Calculated properties

beta-KrF2, under an applied pressure of 1 GPa
functional: HSE06+D3
volume change: -7.413 %

Cr4V3 (R-3, rhombohedral), under an applied pressure of 2.5 GPa
functional: r²SCAN
volume change: -0.989 %

Sr2Ba2Se3Te (I4/mmm, tetragonal), under an applied pressure of 6 GPa
functional: HSE
volume change: -11.48 %

Ga7NP3As3 (R3m, rhombohedral), under an applied pressure of 1.5 GPa
functional: r²SCAN
volume change: -1.685 %

TiTa2Si2C5 (P3m1, trigonal), under an applied pressure of 10 GPa
functional: r²SCAN
volume change: -4.434 %

Sn2MnZr6 (P-62m, hexagonal), under an applied pressure of 2 GPa
functional: r²SCAN
volume change: -1.721 %

BiTi2 (I4/mmm, tetragonal), under an applied pressure of 8 GPa
functional: r²SCAN
volume change: -7.645 %

PtZrTiS6 (P3m1, trigonal), under an applied pressure of 2 GPa
functional: r2SCAN+D3(BJ)
volume change: -4.599 %